Task: estimate the r2SCAN+rVV10 result for P6<sub>3</sub>/mmc Ru(0001) grown on R-3m Sr<sub>3</sub>P<sub>2</sub>O<sub>8</sub>(0001) (remark: this method failed a lab check: work of separation).
Answer: W<sub>sep</sub> 0.63 J m⁻²

Q: What does r2SCAN+rVV10 give for Fm-3m TaC(100) grown on Pm-3n W(100)?
A: The W<sub>sep</sub> is 3.93 J m⁻², the shortest interatomic distance across the interface is 2.28 Å and the Φ(TaC) − Φ(W) is -1.49 eV.

Task: estimate the r2SCAN+rVV10 result for Pnma LaFeO<sub>3</sub>(110) grown on R-3 NaBiO<sub>3</sub>(0001).
Answer: W<sub>sep</sub> 0.925 J m⁻², shortest interatomic distance across the interface 2.25 Å and interface dipole potential step ΔV 0.100 eV

Task: estimate the r2SCAN+rVV10 result for Ru(0001) in contact with N-terminated Ta<sub>2</sub>N(11−21) (remark: this method failed its lab check).
Answer: W<sub>sep</sub> 3.57 J m⁻², interfacial work of adhesion (bounded above by 2γ of the metal) 3.57 J m⁻² and contact angle θ 84 deg

Task: estimate the r2SCAN+rVV10 result for Fm-3m MnO(100) on Pmn21 Cu2MgSiS4(110).
Answer: W<sub>sep</sub> 0.80 J m⁻², shortest interatomic distance across the interface 1.97 Å and interface dipole potential step ΔV -0.80 eV

Task: estimate the r2SCAN+rVV10 result for Fm-3m TaC(100) on I4/mmm WSi2(001).
Answer: W<sub>sep</sub> 3.81 J m⁻², shortest interatomic distance across the interface 1.87 Å and Φ(TaC) − Φ(WSi<sub>2</sub>) -0.90 eV

Task: estimate the r2SCAN+rVV10 result for Fm-3m Pt(111) grown on P6<sub>3</sub>mc MoN(11-20), coincidence cell 2.
Answer: W<sub>sep</sub> 3.87 J m⁻², shortest interatomic distance across the interface 2.09 Å and Φ(Pt) − Φ(MoN) 1.67 eV

Q: What does r2SCAN+rVV10 give for P4<sub>2</sub>/mnm RuIn<sub>3</sub>(001) grown on P4<sub>2</sub>/nmc HfO<sub>2</sub>(001)?
A: The W<sub>sep</sub> is 0.536 J m⁻², the shortest interatomic distance across the interface is 2.32 Å and the interface dipole potential step ΔV is -0.0280 eV.

Q: What does r2SCAN+rVV10 give for Fm-3m ZrN(100) grown on P4/nmm LaCuOS(001) (remark: this method failed a lab check: work of separation)?
A: The W<sub>sep</sub> is 1.79 J m⁻².

Q: What does r2SCAN+rVV10 give for R-3m Ba<sub>3</sub>V<sub>2</sub>O<sub>8</sub>(01-12) grown on F-43m BeTe(110)?
A: The W<sub>sep</sub> is 1.08 J m⁻², the shortest interatomic distance across the interface is 1.59 Å and the interface dipole potential step ΔV is -2.67 eV.

Q: What does r2SCAN+rVV10 give for R3m NiS(10-11) grown on I4/mmm Ba<sub>4</sub>As<sub>2</sub>O(101) (remark: this method failed a lab check: work of separation)?
A: The W<sub>sep</sub> is 1.36 J m⁻².

Q: What does r2SCAN+rVV10 give for P4<sub>2</sub>/mbc PdSe(001) grown on Fdd2 Sr<sub>3</sub>As<sub>4</sub>(110)?
A: The W<sub>sep</sub> is 1.44 J m⁻², the shortest interatomic distance across the interface is 2.38 Å and the interface dipole potential step ΔV is 1.82 eV.

Task: estimate the r2SCAN+rVV10 result for Pmmn Ag3Sn(100) on R-3m LiPb(11-20).
Answer: W<sub>sep</sub> 1.17 J m⁻², shortest interatomic distance across the interface 2.85 Å and Φ(Ag<sub>3</sub>Sn) − Φ(LiPb) 0.65 eV

Q: What does r2SCAN+rVV10 give for Rh(111) in contact with SrF<sub>2</sub>(111) (remark: this method failed a lab check: a work of adhesion's change between two substrates)?
A: The W<sub>sep</sub> is 0.590 J m⁻², the interfacial work of adhesion (bounded above by 2γ of the metal) is 0.593 J m⁻² and the contact angle θ is 141 deg.

Q: What does r2SCAN+rVV10 give for I4/mcm Hf<sub>2</sub>Ge(211) grown on Cmcm BaPd(010)?
A: The W<sub>sep</sub> is 1.43 J m⁻², the shortest interatomic distance across the interface is 2.60 Å and the Φ(Hf<sub>2</sub>Ge) − Φ(BaPd) is 2.08 eV.

Q: What does r2SCAN+rVV10 give for Fm-3m BaF2(111) on R-3m Al4C3(0001)?
A: The W<sub>sep</sub> is 0.604 J m⁻², the shortest interatomic distance across the interface is 1.91 Å and the interface dipole potential step ΔV is -1.38 eV.